Y3Ti3Rh9Si2 (space group P-62m) by r²SCAN → shear modulus 70.5 GPa, Young's modulus 186 GPa, Poisson ratio 0.32, density 8.41 g/cm³, hydrostatic bulk modulus 174 GPa, universal anisotropy index 0.06